Simulation summary

compound & symmetry & case & theory & result \\
\hline
Ga₅P₃Te₂S & Pmm2 & - & r2SCAN & gap slope with pressure 22.0 meV/GPa; calculated gap slope with log volume -1.31 eV; hydrostatic bulk modulus 59.4 GPa \\
MnBi₂Na₃S₆ & C2/m & - & r2SCAN & other spins edge below the valence band top 0.14 eV; other spins edge above the conduction band bottom 1.85 eV \\
VW7 & R-3m & - & r2SCAN & nearest neighbours (V–W) 2.71 Å \\
TiTaAl6 & P4/mmm & - & r2SCAN & mean Bader basin volume (Ti) 12.2 Å³; mean Bader basin volume (Ta) 23.5 Å³; mean Bader basin volume (Al) 14.9 Å³ \\
C12H8Cl2CoN4S2 & P-1 & (001) surface, ending in Cl over Cl, H and C, from the bulk band edges & HSE06 & surface electron affinity 2.40 eV \\
Cu4SiP8 & I41/a & Se on P's site, site 16f at 0.09 0.14 0.37 & r²SCAN with HSE06 band edges & zero phonon line (hole capture at charge 0) 1.33 eV; relaxation energy (hole capture at charge 0) 0.40 eV; mean phonon energy (hole capture at charge 0) 24 meV; lower bound on the Huang Rhys factor (hole capture at charge 0) 16.3; classical barrier to nonradiative capture (hole capture at charge 0) 0.55 eV; emission peak if radiative (hole capture at charge 0) 0.93 eV \\
Pd₈WMoV₂ & I4/mmm & - & r2SCAN & energy of formation -0.15 eV per atom \\
β-Ga₁.₇₅In₀.₂₅O₃/β-Ga₁.₂₅Al₀.₇₅O₃, pseudomorphic on β-Al₀.₂₅Ga₁.₇₅O₃(010) & - & - & a dielectric-dependent hybrid + spin-orbit coupling & electron barrier from the first layer into the second 1.04 eV; calculated first layer's gap 4.88 eV; calculated second layer's gap 5.85 eV \\